{"compound": "MgCu3Zn9", "space_group": "C2/m, monoclinic", "method": "DFT-r2SCAN", "average Bader volume per Mg atom [Å^3]": 6.7, "average Bader volume per Cu atom [Å^3]": 13.7, "average Bader volume per Zn atom [Å^3]": 15.0}
{"compound": "ScMg3Zr2", "space_group": "C2/m, monoclinic", "method": "DFT-r2SCAN", "average Bader volume per Sc atom [Å^3]": 16.7, "average Bader volume per Mg atom [Å^3]": 16.3, "average Bader volume per Zr atom [Å^3]": 34.4}
{"compound": "LaPt2Zn", "space_group": "R-3m, rhombohedral", "method": "DFT-r2SCAN", "average Bader volume per La atom [Å^3]": 21.1, "average Bader volume per Pt atom [Å^3]": 24.2, "average Bader volume per Zn atom [Å^3]": 13.3}
{"compound": "RhCuGa6", "space_group": "Cmmm, orthorhombic", "method": "DFT-r2SCAN", "average Bader volume per Rh atom [Å^3]": 18.4, "average Bader volume per Cu atom [Å^3]": 13.1, "average Bader volume per Ga atom [Å^3]": 17.4}
{"compound": "La3AlS6", "space_group": "Cmc21", "method": "r²SCAN+rVV10", "average Bader volume per La atom [Å^3]": 21.2, "average Bader volume per Al atom [Å^3]": 5.4, "average Bader volume per S atom [Å^3]": 31.6}
{"compound": "WMn3B4", "space_group": "Pm, monoclinic", "method": "DFT-r2SCAN", "average Bader volume per W atom [Å^3]": 12.7, "average Bader volume per Mn atom [Å^3]": 9.1, "average Bader volume per B atom [Å^3]": 8.1}
{"compound": "HfIrPdGa", "space_group": "I-4m2, tetragonal", "method": "DFT-r2SCAN", "average Bader volume per Hf atom [Å^3]": 12.1, "average Bader volume per Ir atom [Å^3]": 20.9, "average Bader volume per Pd atom [Å^3]": 16.9, "average Bader volume per Ga atom [Å^3]": 13.0}
{"compound": "YScZr2N4", "space_group": "Imma, orthorhombic", "method": "DFT-r2SCAN", "average Bader volume per Y atom [Å^3]": 12.3, "average Bader volume per Sc atom [Å^3]": 9.4, "average Bader volume per Zr atom [Å^3]": 11.4, "average Bader volume per N atom [Å^3]": 13.8}